First-principles data

monoclinic K3Si3B11 (space group Cm, monoclinic)
functional: r2SCAN+rVV10
unit cell volume (Z = 2): 433.5 Å³
volume per atom: 12.75 Å³

cubic Cr3Ge (space group Fm-3m, cubic)
functional: DFT (r2SCAN)
unit cell volume (Z = 4): 210.9 Å³

tetragonal HfPdNi (space group I4mm, tetragonal)
functional: AM05
unit cell volume: 89.99 Å³
number of formula units Z: 2
volume per atom: 15.00 Å³

orthorhombic Cs2SnO3 (space group Cmcm, orthorhombic)
functional: DFT (r2SCAN)
unit cell volume (Z = 4): 512.9 Å³

WC-type ZrS (space group P-6m2)
functional: GFN1-xTB (tight binding)
unit cell volume: 39.85 Å³
number of formula units Z: 1
volume per atom: 19.92 Å³

cubic MoCoSi (space group F-43m, cubic)
functional: DFT-PBEsol
unit cell volume (12 atoms): 165.6 Å³

β-InSe
functional: DFT (LDA)
unit cell volume (8 atoms): 222.3 Å³

rhombohedral Pb3Bi2Te2S4 (space group R-3m, rhombohedral)
functional: r2SCAN+rVV10
unit cell volume (hexagonal axes, Z = 3): 950.4 Å³
volume per atom: 28.80 Å³

orthorhombic Sc2PdAuGa4 (space group Amm2, orthorhombic)
functional: MACE-MPA-0 (machine-learned potential)
unit cell volume (16 atoms): 281.7 Å³

tetragonal Tl2CaGeS4 (space group I-42m, tetragonal)
functional: TPSSh
unit cell volume (Z = 2): 405.8 Å³

trigonal La4Te3I2 (space group P-3m1, trigonal)
functional: vdW-DF3-opt2
unit cell volume (Z = 1): 323.1 Å³
volume per atom: 35.90 Å³

triclinic Ga6N2P2SbAs (space group P1, triclinic)
functional: DFT-PBEsol
unit cell volume: 218.7 Å³
number of atoms in the cell: 12

CsCl-type MgAu
functional: DFT-PBE
unit cell volume: 36.13 Å³
number of atoms in the cell: 2
volume per atom: 18.07 Å³

B3 AlSb
functional: HSEsol
unit cell volume: 230.5 Å³
number of formula units Z: 4

tetragonal RbCaAs (space group P4/nmm, tetragonal)
functional: DFT (r2SCAN)
unit cell volume: 210.2 Å³
number of atoms in the cell: 6
volume per atom: 35.04 Å³

Ga4SbP3 (space group P-43m)
functional: DFT-PBE
unit cell volume: 183.6 Å³
number of formula units Z: 1
volume per atom: 22.95 Å³

monoclinic Re3HS4 (space group C2/m, monoclinic)
functional: DFT (r2SCAN)
unit cell volume (32 atoms): 625.9 Å³

orthorhombic SiGe (space group Imm2, orthorhombic)
functional: DFT-PBE
unit cell volume (12 atoms): 265.1 Å³
volume per atom: 22.09 Å³

trigonal Ru2Ni2SiGe (space group P3m1, trigonal)
functional: PET-OMat-S (machine-learned potential)
unit cell volume (6 atoms): 75.02 Å³
volume per atom: 12.50 Å³

monoclinic Mg7Al3 (space group C2/m, monoclinic)
functional: DFT (r2SCAN)
unit cell volume: 405.6 Å³
number of formula units Z: 2
volume per atom: 20.28 Å³

trigonal Tl2Co2B2O7 (space group P-31c, trigonal)
functional: PBE+U
unit cell volume (Z = 2): 357.2 Å³

rhombohedral LaOF (space group R-3m, rhombohedral)
functional: DFT-PBEsol
unit cell volume (hexagonal axes, Z = 6): 279.9 Å³

tetragonal K2In2BiSb (space group P4/nmm, tetragonal)
functional: DFT-PBEsol
unit cell volume (Z = 2): 435.5 Å³

cubic Ga4PN3 (space group P-43m, cubic)
functional: PET-OMAD-S (machine-learned potential)
unit cell volume (Z = 1): 106.7 Å³